According to r²SCAN, B3 Pt1 Zr3 [#63] (remark: the magnetic order is undecided) has a net magnetic moment of 0.10 μB/formula unit.